Simulation summary

SrRh4Zn8 (I4/mmm)
functional: DFT-r2SCAN
resistivity times mean free path along worst axis: 25.7 ×10⁻¹⁶ Ω m²

CoRh2Ga8 (C2/m)
functional: DFT-r2SCAN
resistivity times mean free path along worst axis: 22.2 ×10⁻¹⁶ Ω m²